First-principles data

We ran PET-OMat-S+D3(BJ) (machine-learned potential) on C26H34N4 [P-1] and found that its unit cell volume (64 atoms) is 505.7 Å³.
When B₅P₂AsSb₂ [R3m] is calculated with r²SCAN, the unit cell volume (hexagonal axes) is 877.8 Å³ and the number of formula units Z is 6.
We ran r²SCAN+rVV10 on MgRh₂Ni [I-4m2] and found that its unit cell volume is 106.0 Å³ and its number of formula units Z is 2.
When Ag₂InGaTe₄ [Ama2] is calculated with GGA-PBE, the unit cell volume is 1077 Å³, the number of formula units Z is 4 and the volume per atom is 33.65 Å³.